Computed values

Task: estimate the r2SCAN meta-GGA result for Zr₄RhAl in I422.
Answer: 450 nm reflectance 55 %, 550 nm reflectance 54 %, 633 nm reflectance 59 % and 650 nm reflectance 60 %